Calculated properties

1. rhombohedral Sr2PtPd3 (R-3m): HSE06 formation energy -0.8 eV atom⁻¹
2. orthorhombic Ba2OI2 (Ibam): r2SCAN+rVV10 formation energy -2.5 eV atom⁻¹
3. monoclinic TaNi (P21/m): PBEsol formation energy -0.2 eV atom⁻¹
4. tetragonal ThCuSbO (P4/nmm): LAK (remark: doubtful: it includes the strain energy of another functional's geometry) formation energy -1.9 eV atom⁻¹
5. triclinic Mn3TiO6 (P1): r2SCAN+U formation energy -2.4 eV atom⁻¹
6. hexagonal MnCo3 (P63/mmc): r2SCAN formation energy 0.1 eV atom⁻¹
7. CsLiY2O4 (Cmcm): r2SCAN formation energy -3.0 eV atom⁻¹
8. Cu0.375Ag0.625AlS2 (I-42d), random alloy: r2SCAN formation energy -0.9 eV atom⁻¹
9. orthorhombic Tm3Ru2Ge3 (Cmcm): r2SCAN formation energy -0.9 eV atom⁻¹
10. Lu2Se3 (R-3c): HSE06 formation energy -2.0 eV atom⁻¹
11. rhombohedral MgGa2Se2S2 (R-3m): r2SCAN+rVV10 formation energy -1.0 eV atom⁻¹
12. tetragonal Zr3GeO8 (I-42m): r2SCANh formation energy -3.3 eV atom⁻¹
13. monoclinic YNi3P2 (C2/m): r2SCAN formation energy -1.0 eV atom⁻¹
14. monoclinic Cu3MgAl2O6 (C2/m): r2SCAN formation energy -2.1 eV atom⁻¹
15. orthorhombic Y11Co4In9 (Cmmm): r2SCAN formation energy -0.5 eV atom⁻¹
16. trigonal Ga4V2O9 (P-3c1): r2SCAN+U formation energy -2.3 eV atom⁻¹
17. monoclinic AgCu2AsO4 (C2/c): r2SCAN+rVV10 formation energy -0.8 eV atom⁻¹
18. orthorhombic Sr3IBr5 (Cmmm): r2SCAN+rVV10 formation energy -2.3 eV atom⁻¹
19. trigonal Rh2Co3Ni (P3m1): HSE06 (remark: doubtful: it includes the strain energy of another functional's geometry) formation energy -0.1 eV atom⁻¹
20. orthorhombic ordered InP0.8Sb0.2 (Imm2): PET-MAD-S 1.6 (machine-learned potential) formation energy -0.3 eV atom⁻¹
21. monoclinic Ni3AgSn2Sb (Cm): PBEsol formation energy -0.1 eV atom⁻¹
22. trigonal Mn2ZnAs2 (P-3m1): BLYP formation energy 0.0 eV atom⁻¹
23. cubic MoFeRuZn (F-43m): r2SCAN formation energy 0.0 eV atom⁻¹
24. FeMoO4Cl (P4/nmm): vdW-DF-C09 (remark: doubtful: it includes the strain energy of another functional's geometry) formation energy -1.7 eV atom⁻¹